Ni14AlGe (space group P4/mmm) | r2SCAN meta-GGA | states at the Fermi level 1.14 per eV per atom
monoclinic Ba₆PS₂At₃ (space group C2/m) | r2SCAN+rVV10 | states at the Fermi level 0.45 per eV per atom
rhombohedral Sc₄Rh₂PtSn (space group R3̄m) | r2SCAN meta-GGA | states at the Fermi level 0.40 per eV per atom
tetragonal Ca₂Pt₇AlAs₃ (space group I4̄m2) | r2SCAN meta-GGA | states at the Fermi level 0.31 per eV per atom
tetragonal La₂YPd₄Ge₃ (space group P4̄m2) | r2SCAN meta-GGA | states at the Fermi level 0.75 per eV per atom
monoclinic Y₃Pt₄Al₂ (space group C2/m) | r2SCAN meta-GGA | states at the Fermi level 0.51 per eV per atom
Y2RuAuGa4 (space group Amm2) | r2SCAN meta-GGA | states at the Fermi level 0.55 per eV per atom
La5Pd6 (space group Cmmm) | r2SCAN meta-GGA | states at the Fermi level 0.69 per eV per atom
cubic SrLaRh₄ (space group F4̄3m) | r2SCAN meta-GGA | states at the Fermi level 0.73 per eV per atom
monoclinic Ag₃In₂Sn₂ (space group C2/m) | r2SCAN meta-GGA | states at the Fermi level 0.32 per eV per atom
triclinic La₃RuAg (space group P1̄) | r2SCAN meta-GGA | states at the Fermi level 0.76 per eV per atom
trigonal Bi₂CoO₆ (space group P321) | r2SCAN+U | states at the Fermi level 0.34 per eV per atom
ZnMnZrS4 (space group Imma) | r2SCAN meta-GGA | states at the Fermi level 0.062 per eV per atom
tetragonal TaV₂Ir (space group P4₂/mmc) | r2SCAN meta-GGA | states at the Fermi level 0.51 per eV per atom
B20 NiSi (space group P2₁3) | r2SCAN meta-GGA | states at the Fermi level 0.30 per eV per atom
hexagonal Ti₄SiPN₂ (space group P6̄m2) | r2SCAN meta-GGA | states at the Fermi level 0.35 per eV per atom
ZrNbC2 (space group P4/mmm) | r2SCAN meta-GGA | states at the Fermi level 0.30 per eV per atom
orthorhombic MgAg₁₄Ge (space group Amm2) | r2SCAN meta-GGA | states at the Fermi level 0.28 per eV per atom
tetragonal BaCo₄Ge₆ (space group I4̄2m) | r2SCAN meta-GGA | states at the Fermi level 0.40 per eV per atom
monoclinic Rh₂Pt₄Cu₃ (space group C2/m) | r2SCAN meta-GGA | states at the Fermi level 1.08 per eV per atom
orthorhombic Au₃Zn₅ (space group Cmmm) | r2SCAN meta-GGA | states at the Fermi level 0.23 per eV per atom
orthorhombic Sr₃Pd₂P₃ (space group Cmcm) | r2SCAN meta-GGA | states at the Fermi level 0.31 per eV per atom
monoclinic Ag₇Zn₄Al (space group C2/m) | r2SCAN meta-GGA | states at the Fermi level 0.24 per eV per atom
rhombohedral CuMn₃Fe₈O₁₆ (space group R3m) | r2SCAN+U | states at the Fermi level 0.13 per eV per atom
hexagonal NbCrB₄ (space group P6/mmm) | r2SCAN meta-GGA | states at the Fermi level 0.24 per eV per atom
monoclinic Sc₄AgAl (space group C2/m) | r2SCAN meta-GGA | states at the Fermi level 0.63 per eV per atom
orthorhombic Cs₂NaSnSb₂ (space group Ibam) | r2SCAN+rVV10 | states at the Fermi level 0.23 per eV per atom
cubic Ti₄Co₇Ge₆ (space group Im3̄m) | r2SCAN meta-GGA | states at the Fermi level 0.49 per eV per atom
tetragonal Ba₂Zn₃InGa₄ (space group P4̄m2) | r2SCAN meta-GGA | states at the Fermi level 0.36 per eV per atom
orthorhombic LaAg₂Zn (space group Cmcm) | r2SCAN meta-GGA | states at the Fermi level 0.68 per eV per atom
tetragonal Y₂PdZn₇ (space group P4̄m2) | r2SCAN meta-GGA | states at the Fermi level 0.51 per eV per atom
orthorhombic Sr₃Ni₄Sn₄ (space group Immm) | r2SCAN meta-GGA | states at the Fermi level 0.66 per eV per atom